Calculated properties

| compound | space group | theory | volume of the conventional unit cell [Å³] | number of atoms in the cell |
|---|---|---|---|---|
| HfIrFeB2 | I-4m2 | DFT-LDA | 108.5 | 10 |